{"formula": "GaAlPSb", "sg": "Pmc21", "xc": "LDA", "volume of the unit cell [Å³]": 189.3, "number of formula units Z": 2, "volume per atom [Å³]": 23.66}
{"formula": "MgCdHg2Te4", "sg": "P-42m", "xc": "PBEsol", "volume of the unit cell [Å³]": 272.9, "number of formula units Z": 1}
{"formula": "CaGa2SiP3N", "sg": "Cm", "xc": "r²SCAN", "volume of the unit cell [Å³]": 295.0, "number of formula units Z": 2}
{"formula": "Rh3Ge", "sg": "I4/mcm", "xc": "r²SCAN", "volume of the unit cell (16 atoms) [Å³]": 222.4}
{"formula": "Hf5TiS6", "sg": "P-62m", "xc": "LDA", "volume of the unit cell [Å³]": 191.7, "number of formula units Z": 1}
{"formula": "K5NaTe3", "sg": "P-62m", "xc": "r²SCAN", "volume of the unit cell [Å³]": 395.5, "number of formula units Z": 1}
{"formula": "SrRh2Si2", "sg": "I4/mmm", "xc": "r²SCAN", "volume of the unit cell (Z = 2) [Å³]": 179.8, "volume per atom [Å³]": 17.98}
{"formula": "HfNiSi2", "sg": "Immm", "xc": "r²SCAN", "volume of the unit cell [Å³]": 672.0, "number of atoms in the cell": 48}
{"formula": "Cu2TiWO6", "sg": "R-3", "xc": "PET-MAD-S 1.6 (machine-learned potential)", "volume of the unit cell (hexagonal axes) [Å³]": 311.9, "number of atoms in the cell": 30}
{"formula": "BaTi2O5", "sg": "C2", "xc": "PBEsol", "volume of the unit cell (48 atoms) [Å³]": 604.5, "volume per atom [Å³]": 12.59}
{"formula": "Rb2Fe(SO4)F2", "sg": "P21", "xc": "r2SCAN+U", "volume of the unit cell [Å³]": 350.0, "number of atoms in the cell": 20}
{"formula": "La2AlNiO6", "sg": "C2/m", "xc": "HSE06", "volume of the unit cell (Z = 2) [Å³]": 222.0, "volume per atom [Å³]": 11.10}
{"formula": "MgBeSe2", "sg": "Cm", "xc": "r²SCAN", "volume of the unit cell [Å³]": 342.2, "number of formula units Z": 4}
{"formula": "Ba2Zn", "sg": "I4/mmm", "xc": "r2SCAN+rVV10", "volume of the unit cell (6 atoms) [Å³]": 254.2}
{"formula": "KSr4SiS4", "sg": "Pban", "xc": "r²SCAN", "volume of the unit cell (Z = 8) [Å³]": 2255, "volume per atom [Å³]": 28.19}
{"formula": "Hg3S2Se", "sg": "P3m1", "xc": "rSCAN", "volume of the unit cell (6 atoms) [Å³]": 163.9, "volume per atom [Å³]": 27.31}
{"formula": "Rb2NiTiS4", "sg": "P-1", "xc": "r2SCAN+rVV10", "volume of the unit cell (32 atoms) [Å³]": 869.4}
{"formula": "VW3C3", "sg": "P3m1", "xc": "r²SCAN", "volume of the unit cell [Å³]": 76.51, "number of formula units Z": 1}
{"formula": "CsRbSe", "sg": "F-43m", "xc": "MS2", "volume of the unit cell [Å³]": 562.0, "number of atoms in the cell": 12}
{"formula": "HfW2O6", "sg": "Pnma", "xc": "r²SCAN", "volume of the unit cell [Å³]": 430.9, "number of formula units Z": 4}
{"formula": "WIr8Pb", "sg": "I4/mmm", "xc": "r²SCAN", "volume of the unit cell [Å³]": 658.4, "number of atoms in the cell": 40}
{"formula": "PbSi2C3", "sg": "P3m1", "xc": "PBE", "volume of the unit cell (6 atoms) [Å³]": 78.74, "volume per atom [Å³]": 13.12}
{"formula": "Sr2MnZnO2SeS", "sg": "P3m1", "xc": "HSE06", "volume of the unit cell (Z = 2) [Å³]": 329.8}
{"formula": "Cs2W2O7", "sg": "P21/c", "xc": "r²SCAN", "volume of the unit cell (Z = 2) [Å³]": 374.9}